r2SCAN gives FeRuPtGa (F4̄3m, #216) an elastic tensor component C11 of 258 GPa, an elastic tensor component C12 of 201 GPa and an elastic tensor component C44 of 123 GPa.
r²SCAN+U predicts that Na3In2CrO6 (C2/m) has a mean atomic spin moment of chromium including its induced spin density of 3 μB.
r2SCAN gives Ca₂Ir₂In₃Ga (Cm, #8) a heat of formation of -0.57 eV/atom.
r²SCAN+rVV10 with HSE06 band edges predicts that a sulfur antisite on the germanium site in δ-GeS₂ has a no-phonon line energy for hole trapping by the defect in charge state -1 of 1.93 eV, a Franck–Condon relaxation energy on hole trapping by the -1 charge state of 0.72 eV, a mean phonon energy ħω for hole capture at q = -1 of 13 meV, a lower bound to the Huang-Rhys S factor for hole capture at a centre in charge state -1 of 54.4, a classical hole capture barrier (q = -1) of 0.50 eV and a peak photon energy emitted if hole capture by the -1 charge state is radiative of 1.20 eV.
revPBE0 gives CsK₂Rb₂F₅ (C2/m, #12) ([001] axis strained uniaxially by -3%) a computed electronic band gap of 8.73 eV.
HSE06 predicts that YScO₂(O₂) (Cm, #8) has a computed electronic band gap of 5.47 eV.
r2SCAN gives BaPtTaO₆ (P312, #149) a per-atom electron population of the occupied O(2p) states of 4.9 and an occupied O 2p band centre relative to EF of -3.02 eV.
r²SCAN+rVV10 shifted to the HSE06 gap predicts that Rb₅TlI₆ (C2/m, #12) has a direct absorption edge (α = 1 μm⁻¹) of 4.75 eV, a computed absorption onset relative to the band gap of 0.03 eV, a direct absorption edge (α = 10 μm⁻¹) of 4.89 eV, an optical absorption coefficient for vertical transitions at a wavelength of 589 nm of 0.00 per μm and a limiting efficiency of a 0.5-micrometre-thick solar cell based on the direct absorption spectrum of 0.0 %.
r²SCAN+rVV10 gives C₃₀H₁₈N₁₀PtS₆ (P1̄, #2) an average Bader charge of Pt of 0.54 e, an average Bader charge of C of 0.26 e, an average Bader charge of N of -1.30 e, an average Bader charge of H of 0.15 e and an average Bader charge of S of 0.31 e.
r²SCAN + SOC predicts that holes in MgTiSiO5 (Cc) (remark: The holes are so heavy that they may hop rather than move in bands, which the calculation assumes) has a thermoelectric power at 900 K and a carrier density of 1e+18 cm⁻³ of 858 μV K⁻¹, a thermoelectric power at 900 K and a carrier density of 1e+19 cm⁻³ of 660 μV K⁻¹, a thermoelectric power at 900 K and a carrier density of 1e+20 cm⁻³ of 461 μV K⁻¹ and a thermoelectric power at 900 K and a carrier density of 1e+21 cm⁻³ of 262 μV K⁻¹.
r2SCAN gives La₃Ni₄Ga₂ (C2/m, #12) an energy of the highest-frequency phonon mode of 32 meV.
r²SCAN+rVV10 predicts that SbAs₂ (C2/m, #12) (remark: metallic, and in good metals electrons carry most of the heat) has a Pugh ratio (K/G) of 1.73, a longitudinal sound velocity vL of 3.44 km/s, a shear-wave speed cs of 1.97 km/s, an average acoustic velocity of 2.19 km/s, a TD of 223 K and a κph,min of 0.48 W/mK.
r²SCAN+rVV10 gives Bi₂SeCl₂ (C2/m, #12) an average electron effective mass of 0.50 m_0.
HSE06 + SOC gives electron carriers in YSc₃S₆ (P2₁/m, #11) a maximum PF/τ at 300 K of 4.3 ×10¹⁰ W/(m K² s), a maximum PF/τ at 600 K of 10 ×10¹⁰ W/(m K² s) and a maximum PF/τ at 900 K of 15 ×10¹⁰ W/(m K² s).
r2SCAN gives Pd₃Pb₂As (Cmc2₁, #36) a DOS(EF) of 0.30 per eV per atom.
r2SCAN predicts that RbNaScF₅ (C2/c, #15) has a Vzz at the Rb nucleus of 5.39 ×10²¹ V/m², a η of the EFG at Rb of 0.81, a magnitude of the Rb quadrupole coupling constant of 17.4 MHz, a highest NQR transition frequency for Rb of 9.60 MHz, a Vzz at the Na nucleus of 1.06 ×10²¹ V/m² and a η of the EFG at Na of 0.10.